Calculated properties

At the r2SCAN+rVV10 level, KZnAs in P6$_3$/mmc, #194 shows a static dielectric constant of 11.6. According to r2SCAN+rVV10, LaInTe$_2$ in R-3m, #166 has a static dielectric constant of 23.2. According to DFT (PBEsol), Li$_2$SrSnS$_4$ in I-42m, #121 (+2.4% uniaxial strain parallel to [100]) has a static dielectric constant of 11.0. At the r2SCAN+rVV10 level, LiTlBeCl$_6$ in P1, #1 shows a static dielectric constant of 9.1. At the DFT (r2SCAN) level, Ga$_3$AsP$_2$O$_{12}$ in C2, #5 ((100) biaxial strain, ε$_∥$ = +1.6%, ε$_⊥$ = 0) shows a static dielectric constant of 5.6. According to DFT (r2SCAN), Na$_3$Li$_5$Si$_2$O$_8$ in C2/c, #15 has a static dielectric constant of 9.2. At the DFT (PBE) level, SnSiO4 in P2 shows a static dielectric constant of 6.9. According to hybrid DFT (HSE06), beta-BaB$_2$O$_4$ has a static dielectric constant of 8.2. In the lab, BaB2O4 (R3c) shows a static permittivity of 8.1 (β, single crystal, along c, unclamped (constant stress)). According to r2SCAN+rVV10, Na$_4$Al$_3$Si$_3$O$_{12}$Cl in P-43n, #218 has a static dielectric constant of 4.8. When it is measured, the static permittivity is 6.8 (sodalite). At the DFT (PBEsol) level, HfWN2O2 in Pc (remark: doubtful) shows a static dielectric constant of 32.2. According to hybrid DFT (HSE06), KIn(CO3)2 in R-3 has a static dielectric constant of 6.8. At the DFT (PBEsol) level, calcite-type InBO$_3$ in R-3c, #167 (-1% (0001) biaxial strain) shows a static dielectric constant of 10.0.